Q: What does r²SCAN give for Cr4Re2B3 (chromium rhenium boride) (I4/mcm)?
A: The unit cell volume (36 atoms) is 366.8 Å³.

Task: estimate the r²SCAN result for the W-Mo-Al-Ga compound W2Mo4AlGa (P1).
Answer: cell volume 364.3 Å³ and number of formula units Z 3